{"formula": "hafnium zirconium nitride (Hf3ZrN4)", "sg": "C2/m", "xc": "PET-MAD-S 1.6 (machine-learned potential)", "conventional cell volume (16 atoms) [Å³]": 188.2}
{"formula": "YSi", "sg": "P21/m", "xc": "DFT (PBEsol)", "remark": "doubtful: it relaxed to a cell whose proportions differ from the given one's by over 8%", "cell volume V [Å³]": 84.25, "number of atoms in the cell": 4}
{"formula": "calcium copper arsenide (CaCu4As2)", "sg": "R-3m", "xc": "PET-OMAD-S (machine-learned potential)", "unit-cell volume (hexagonal axes, Z = 3) [Å³]": 324.8, "volume per atom [Å³]": 15.47}
{"formula": "ScZr3", "sg": "Pmm2", "xc": "rev-vdW-DF2", "cell volume V (4 atoms) [Å³]": 92.00}
{"formula": "lanthanum iridium silicide (La3Ir2Si3)", "sg": "Cmcm", "xc": "r2SCAN meta-GGA", "volume of the conventional unit cell (32 atoms) [Å³]": 717.1, "volume per atom [Å³]": 22.41}
{"formula": "cubic scandia", "xc": "r2SCAN+D3", "cell volume [Å³]": 943.2, "number of formula units Z": 16}
{"formula": "lithium palladium bismuth oxide (LiPd2BiO4)", "sg": "P4/nmm", "xc": "DFT (PBE)", "conventional cell volume [Å³]": 215.7, "number of atoms in the cell": 16}
{"formula": "Y2NiZn intermetallic", "sg": "Amm2", "xc": "HISS", "unit cell volume (Z = 2) [Å³]": 177.4}
{"formula": "In2GaAlSe6", "sg": "C2/c", "xc": "r2SCAN+rVV10", "volume of the unit cell [Å³]": 1031, "number of formula units Z": 4}
{"formula": "Ga3Al5PAs7", "sg": "R3m", "xc": "HSE06 hybrid DFT", "unit cell volume (hexagonal axes) [Å³]": 1082, "number of atoms in the cell": 48}
{"formula": "tetragonal WSi2", "sg": "I4/mmm", "xc": "PET-MAD (a learned potential that was trained on r2SCAN), at its own relaxed structure and not DFT's", "volume of the unit cell [Å³]": 79.98, "number of formula units Z": 2}
{"formula": "rock-salt sodium fluoride", "xc": "DFT-LDA", "unit-cell volume [Å³]": 92.52, "number of formula units Z": 4}